DFT results

When body-centered cubic molybdenum is calculated with AM05, the volume of the unit cell is 30.68 Å³ and the number of atoms in the cell is 2.
When Ni₆TiHf (#65) is calculated with DFT-PBEsol, the volume of the conventional unit cell is 191.1 Å³ and the number of formula units Z is 2.
We ran PET-OMat-S (machine-learned potential) on Cr₃Ti₂Zr₂N₇ (#160) and found that its conventional cell volume (hexagonal axes) is 418.8 Å³ and its number of formula units Z is 3.
We ran DFT (LDA) on Mg7ScRh2Ag6 (I4mm) and found that its unit cell volume (Z = 2) is 524.4 Å³.
We ran DFT-PBE on PtZrSi₂ (#51) and found that its cell volume is 133.3 Å³ and its number of formula units Z is 2.
We ran DFT-PBEsol on CoMnVSc (#99) and found that its unit-cell volume is 51.88 Å³ and its number of atoms in the cell is 4.
When MgHg2Pb2S5 (Imm2) is calculated with r2SCAN+SOC, the unit-cell volume (Z = 2) is 570.3 Å³ and the volume per atom is 28.51 Å³.
When VFe (Pm-3m) is calculated with DFT (LDA), the conventional cell volume (Z = 1) is 22.29 Å³.
We ran r2SCAN+rVV10 on AlRbGe₃O₈ (#2) and found that its volume of the conventional unit cell (Z = 4) is 653.1 Å³ and its volume per atom is 12.56 Å³.
We ran DFT-PBEsol on SnCoNb half-Heusler and found that its cell volume V (12 atoms) is 204.4 Å³.
We ran DFT (LDA) on In₂Ir₂Sr (#139) and found that its cell volume V (Z = 2) is 216.7 Å³.
When K2NbCl6 (P-3m1) is calculated with DFT-r2SCAN, the volume of the unit cell is 240.6 Å³ and the number of formula units Z is 1.
We ran DFT-PBEsol on Ag₂LaMg (#194) and found that its conventional cell volume (8 atoms) is 185.3 Å³.
We ran DFT-r2SCAN on TiV6Mn2 (C2/m) and found that its unit cell volume is 231.1 Å³, its number of formula units Z is 2 and its volume per atom is 12.84 Å³.
We ran r2SCAN+rVV10 on CsLiSnF6 (F-43m) and found that its conventional cell volume (36 atoms) is 588.2 Å³.
We ran PBE+D3(BJ) on WSeTe (#160) and found that its unit cell volume (hexagonal axes) is 197.6 Å³, its number of atoms in the cell is 9 and its volume per atom is 21.95 Å³.